crystal; symmetry; theory; result
TaNiP; Pnma; r²SCAN; "per-atom electron population of the occupied Ta(5d) states 4.3; tantalum 5d band centre (filled states only, Fermi level at zero) -3.67 eV; per-atom electron population of the occupied Ni(3d) states 8.8; nickel 3d band centre (filled states only, Fermi level at zero) -2.97 eV; per-atom electron population of the occupied P(3p) states 3.7; phosphorus 3p band centre (filled states only, Fermi level at zero) -6.16 eV"
La4SnPSe2; P2/m; r2SCAN+rVV10; "per-atom electron population of the occupied La(5d) states 2.0; per-atom electron population of the occupied La(4f) states 0.2; lanthanum 4f band centre (filled states only, Fermi level at zero) -2.04 eV; per-atom electron population of the occupied Sn(5s) states 1.3; tin 5s band centre (filled states only, Fermi level at zero) -6.83 eV; per-atom electron population of the occupied Sn(5p) states 2.9"
CePd2In; P63/mmc; r²SCAN; "per-atom electron population of the occupied Ce(5d) states 2.1; cerium 5d band centre (filled states only, Fermi level at zero) -2.46 eV; per-atom electron population of the occupied Ce(4f) states 1.1; cerium 4f band centre (filled states only, Fermi level at zero) -0.34 eV; per-atom electron population of the occupied Pd(4d) states 9.3; palladium 4d band centre (filled states only, Fermi level at zero) -3.19 eV"
Rb5Ce2F12; C2/m; r2SCAN+U; "per-atom electron population of the occupied F(2p) states 5.6; fluorine 2p band centre (filled states only, Fermi level at zero) -4.16 eV"
AcZrAsO2; Cmcm; r²SCAN; "per-atom electron population of the occupied As(4s) states 1.5; arsenic 4s band centre (filled states only, Fermi level at zero) -10.39 eV; per-atom electron population of the occupied As(4p) states 3.8; arsenic 4p band centre (filled states only, Fermi level at zero) -2.21 eV; per-atom electron population of the occupied O(2p) states 4.7; oxygen 2p band centre (filled states only, Fermi level at zero) -3.37 eV"
SrCuScTe2Se; Cmcm; r2SCAN+rVV10; "per-atom electron population of the occupied Cu(3d) states 9.8; occupied Cu 3d band centre relative to the VBM -2.42 eV; per-atom electron population of the occupied Sc(3d) states 1.7; occupied Sc 3d band centre relative to the VBM -2.79 eV; per-atom electron population of the occupied Te(5s) states 1.8; occupied Te 5s band centre relative to the VBM -11.24 eV"
C8H10Cl2O2Ru; P-1; r2SCAN+rVV10; "per-atom electron population of the occupied O(2p) states 4.5; occupied O 2p band centre relative to the VBM -4.65 eV; per-atom electron population of the occupied Cl(3p) states 5.5; occupied Cl 3p band centre relative to the VBM -2.65 eV"
Ba9Nb10O30; P-1; r²SCAN; "per-atom electron population of the occupied Ba(5p) states 5.9; barium 5p band centre (filled states only, Fermi level at zero) -13.69 eV; per-atom electron population of the occupied Nb(4d) states 2.8; niobium 4d band centre (filled states only, Fermi level at zero) -5.31 eV; per-atom electron population of the occupied O(2p) states 5.0; oxygen 2p band centre (filled states only, Fermi level at zero) -5.48 eV"
lammerite (cupric arsenate); P21/c; r2SCAN+U; "per-atom electron population of the occupied O(2p) states 5.0; occupied O 2p band centre relative to the VBM -2.92 eV"
tantalum diselenide; C2/m; r2SCAN+rVV10; "per-atom electron population of the occupied Ta(5d) states 3.8; per-atom electron population of the occupied Se(4p) states 4.4; occupied Se 4p band centre relative to the VBM -3.54 eV"
CsRh5Se8; C2/m; r²SCAN; "per-atom electron population of the occupied Cs(5p) states 6.0; occupied Cs 5p band centre relative to the VBM -9.33 eV; per-atom electron population of the occupied Rh(4d) states 8.0; occupied Rh 4d band centre relative to the VBM -2.69 eV; per-atom electron population of the occupied Se(4p) states 4.4; occupied Se 4p band centre relative to the VBM -3.64 eV"
LaPt3Ge2; P63/mmc; r²SCAN; "per-atom electron population of the occupied Ge(4s) states 1.4; germanium 4s band centre (filled states only, Fermi level at zero) -9.25 eV; per-atom electron population of the occupied Ge(4p) states 2.8; germanium 4p band centre (filled states only, Fermi level at zero) -3.89 eV"
C13H16F3NO; P-1; r2SCAN+rVV10; "per-atom electron population of the occupied N(2p) states 3.8; occupied N 2p band centre relative to the VBM -5.31 eV; per-atom electron population of the occupied F(2p) states 5.2; occupied F 2p band centre relative to the VBM -5.70 eV"
La2PdAg3Sn4; P-4m2; r²SCAN; "per-atom electron population of the occupied Ag(4d) states 9.7; silver 4d band centre (filled states only, Fermi level at zero) -5.45 eV; per-atom electron population of the occupied Sn(5s) states 1.5; tin 5s band centre (filled states only, Fermi level at zero) -7.53 eV; per-atom electron population of the occupied Sn(5p) states 2.9; tin 5p band centre (filled states only, Fermi level at zero) -2.77 eV"
potassium hexahydro-closo-hexaborate; Fm-3m; r²SCAN; "per-atom electron population of the occupied K(3p) states 6.0; occupied K 3p band centre relative to the VBM -12.31 eV; per-atom electron population of the occupied B(2p) states 2.6; occupied B 2p band centre relative to the VBM -2.30 eV; per-atom electron population of the occupied H(1s) states 1.0; occupied H 1s band centre relative to the VBM -3.70 eV"
LaCo5Si3; Cmcm; r²SCAN; "per-atom electron population of the occupied Si(3p) states 3.1; silicon 3p band centre (filled states only, Fermi level at zero) -3.81 eV"
BaAg2PdF6; C2/m; r²SCAN; "per-atom electron population of the occupied Ag(4d) states 9.9; occupied Ag 4d band centre relative to the VBM -1.35 eV; per-atom electron population of the occupied Ba(5p) states 5.9; occupied Ba 5p band centre relative to the VBM -11.00 eV; per-atom electron population of the occupied Pd(4d) states 8.4; occupied Pd 4d band centre relative to the VBM -1.75 eV"
RbScGeS3; P21/m; r2SCAN+rVV10; "per-atom electron population of the occupied S(3p) states 4.8; occupied S 3p band centre relative to the VBM -2.88 eV"
RbSb2O4(PO4); C2/c; r²SCAN; "per-atom electron population of the occupied P(3p) states 1.1; occupied P 3p band centre relative to the VBM -5.52 eV; per-atom electron population of the occupied O(2p) states 5.1; occupied O 2p band centre relative to the VBM -2.48 eV"
Li2SnP2O7; P-1; r²SCAN; "per-atom electron population of the occupied O(2p) states 5.1; occupied O 2p band centre relative to the VBM -3.62 eV"
Ni8Ge2P; Immm; r²SCAN; "per-atom electron population of the occupied Ni(3d) states 8.9; nickel 3d band centre (filled states only, Fermi level at zero) -2.08 eV; per-atom electron population of the occupied Ge(4s) states 1.4; germanium 4s band centre (filled states only, Fermi level at zero) -10.21 eV; per-atom electron population of the occupied Ge(4p) states 3.2; germanium 4p band centre (filled states only, Fermi level at zero) -4.79 eV"
SrGe2B2O8; Pnma; r²SCAN; "per-atom electron population of the occupied O(2p) states 5.0; occupied O 2p band centre relative to the VBM -2.66 eV"
LaCu2Ge2; P4/nmm; r²SCAN; "per-atom electron population of the occupied La(5d) states 2.3; lanthanum 5d band centre (filled states only, Fermi level at zero) -2.68 eV; per-atom electron population of the occupied La(4f) states 0.2; lanthanum 4f band centre (filled states only, Fermi level at zero) -1.86 eV; per-atom electron population of the occupied Cu(3d) states 9.7; copper 3d band centre (filled states only, Fermi level at zero) -3.40 eV"
SrPb2I6; C2/m; r2SCAN+rVV10; "per-atom electron population of the occupied Pb(6s) states 2.0; occupied Pb 6s band centre relative to the VBM -6.76 eV; per-atom electron population of the occupied Pb(6p) states 1.6; per-atom electron population of the occupied I(5p) states 5.4; occupied I 5p band centre relative to the VBM -1.38 eV"